## TiHfCN (space group Pmm2)
PBEsol+DMFT results
remark: doubtful: differences from other cells or methods may come from unequal k-meshes, smearings or other settings
Sommerfeld coefficient γ: 6.648 mJ/(mol K²)

## rhombohedral Co₁₅Cr₂Y₂ (space group R-3m, rhombohedral)
DFT (r2SCAN) results
E_hull: 72 meV per atom
cohesive energy (E_coh): 4.53 eV/atom
DOS(EF): 0.83 per eV per atom
bare Sommerfeld coefficient: 37.2 mJ/(mol K²)
D_calc: 8.03 g/cm³

## orthorhombic AlCu₅Ni₆ (space group Immm, orthorhombic)
PBEsol+DMFT results
Sommerfeld coefficient γ: 28.03 mJ/(mol K²)

## CoPd7 (space group I4/mmm)
DFT (r2SCAN) results
cohesive energy (E_coh): 4.19 eV/atom
DOS(EF): 1.01 per eV per atom
bare Sommerfeld coefficient: 19.04 mJ/(mol K²)
D_calc: 11.43 g/cm³